With AMSET without the carriers' screening of phonons (r2SCAN's bands fitted to HSE06's, with spin-orbit coupling), we obtain for ordered ZnSnSb₁.₅P₀.₅ (space group #5) a Seebeck coefficient with 10¹⁹ holes per cm³ at 300 K by AMSET of 172 μV/K, a rate at which polar phonons scatter holes in the pure crystal at 300 K of 6.1 per ps and a share of polar phonons in the pure crystal's scattering of holes at 300 K of 82 %.